r2SCAN+rVV10 run on CoSCl (space group No. 186) finished: theoretical density = 4.05 g/cc, decomposition energy ΔE_d (compound minus competing phases) = 78 meV per atom, cohesion energy = 3.84 eV atom⁻¹
r²SCAN run on NaLi2InP2 (space group No. 122) finished: ε_∞ (r2SCAN) = 7.31